r2SCAN+rVV10 gives BaSrZrS4 (I4mm) an E above hull of 84 meV/atom, a cohesion energy of 5.38 eV/atom and a theoretical density of 3.93 g/cm³.